1. magnesium lead sulfide (MgPbS2) (P4/mmm, #123): DFT (PBEsol) (remark: doubtful: the cell and its end members may not have kept one structure) mixing energy relative to PbS and MgS in the Fm-3m structure 165.1 meV per atom